Computed values

| Crystal | Symmetry | Method | Result |
|---|---|---|---|
| Ti8N5 | P-4m2 | r2SCAN | shortest Ti–N bond length 2.00 Å |
| tetragonal Ag2Pd9Zr | #123 | r2SCAN | shortest Pd–Ag bond length 2.79 Å; nearest-neighbour spacing d(Pd–Pd) 2.79 Å; shortest Zr–Pd bond length 2.79 Å |
| rhombohedral Ga2ZnAu4 | #166 | r2SCAN | shortest Au–Ga bond length 2.60 Å; shortest Au–Zn bond length 2.71 Å |
| hexagonal Al3Pt2Ca | #191 | r2SCAN | shortest Pt–Al bond length 2.58 Å; shortest Ca–Pt bond length 3.01 Å |
| rhombohedral TlLi3Cl6 | #146 | r2SCAN | shortest Li–Cl bond length 2.48 Å; shortest Tl–Cl bond length 2.58 Å |
| tetragonal CuPt9Nb2 | #123 | r2SCAN | shortest Nb–Pt bond length 2.69 Å; shortest Pt–Cu bond length 2.77 Å; nearest-neighbour spacing d(Pt–Pt) 2.77 Å |
| tetragonal Cu2PtFe | #119 | r2SCAN | shortest Fe–Cu bond length 2.61 Å; shortest Fe–Pt bond length 2.61 Å; shortest Pt–Cu bond length 2.61 Å |
| tetragonal HgFrCl2 | #107 | r2SCAN+rVV10 | nearest-neighbour spacing d(Hg–Hg) 2.70 Å; shortest Hg–Cl bond length 2.73 Å; shortest Fr–Cl bond length 3.55 Å |